First-principles data

| crystal | symmetry | theory | remark | result |
|---|---|---|---|---|
| Ge₂HgS₂Te | P3̄m1, No. 164 | PET-MAD-S 1.6 (machine-learned potential) | - | conventional cell volume 134.7 Å³; number of formula units Z 1 |
| Sr₂Sb₂O₂S₃ | C2/m, No. 12 | MACE-MPA-0 (machine-learned potential) | - | conventional cell volume (18 atoms) 406.1 Å³; volume per atom 22.56 Å³ |
| NbSnS₄ | P2/m, No. 10 | PBE+D3(BJ) | - | conventional cell volume (6 atoms) 126.1 Å³ |
| ZnSnO₂ | P2₁/m, No. 11 | LDA | - | conventional cell volume 115.0 Å³; number of formula units Z 2 |
| Mg₃Pd₄Hg₂ | P3̄m1, No. 164 | HSEsol | - | conventional cell volume 148.4 Å³; number of formula units Z 1 |
| thiospinel Co₃S₄ | - | PBE | - | conventional cell volume (Z = 8) 801.5 Å³ |
| MnP-type NiSi | - | PET-OMat-S (machine-learned potential) | - | conventional cell volume 96.94 Å³; number of atoms in the cell 8 |
| C₁₀H₆Te₂ | P1̄, No. 2 | rVV10 | - | conventional cell volume (Z = 2) 453.2 Å³ |
| Ti₂GaC | R3m, No. 160 | LDA | - | conventional cell volume (hexagonal axes, Z = 3) 155.9 Å³; volume per atom 12.99 Å³ |
| SnPtS₂Se₂ | P3m1, No. 156 | PBE+D3(BJ) | - | conventional cell volume 263.0 Å³; number of atoms in the cell 12 |
| HgCdZn₂TeSe₃ | Pm, No. 6 | r²SCAN | - | conventional cell volume 436.9 Å³; number of atoms in the cell 16 |
| LaAuOS | Cmme | r²SCAN | - | conventional cell volume 312.6 Å³; number of atoms in the cell 16 |
| LuZr4TiGe4 | P4/m | PBEsol | - | conventional cell volume 188.0 Å³; number of atoms in the cell 10 |
| Mn₆CoNi₃ | P4mm, No. 99 | PBEsol | doubtful | conventional cell volume (Z = 1) 103.9 Å³ |
| GaAl₃AsBi₃ | P3m1, No. 156 | PBEsol | - | conventional cell volume (Z = 1) 236.8 Å³ |
| LaOs₂Al₂B | P4/mmm, No. 123 | TM | - | conventional cell volume (6 atoms) 99.34 Å³ |
| Hf₄C₃O | Cmmm, No. 65 | BLYP+U | - | conventional cell volume (16 atoms) 204.9 Å³ |
| TaZr₃N₄ | R3̄m, No. 166 | LDA | - | conventional cell volume (hexagonal axes) 270.3 Å³; number of formula units Z 3 |
| α-Ga4GeO8 | C2/m | r²SCAN | - | conventional cell volume 282.1 Å³; number of formula units Z 2; volume per atom 10.85 Å³ |
| zinc-blende SnC | F-43m | PW91 | - | conventional cell volume 132.9 Å³; number of atoms in the cell 8 |
| zinc-blende CdSe | F-43m | PET-OMAD-S (machine-learned potential) | - | conventional cell volume 225.2 Å³; number of atoms in the cell 8 |
| Mo₉Si | P1̄, No. 2 | r²SCAN | - | conventional cell volume 153.3 Å³; number of formula units Z 1 |
| MnFeCo₃Ni₂Pd | P1̄, No. 2 | r²SCAN | - | conventional cell volume 95.17 Å³; number of formula units Z 1; volume per atom 11.90 Å³ |
| TiSeO | P31 | r²SCAN | - | conventional cell volume (9 atoms) 216.7 Å³ |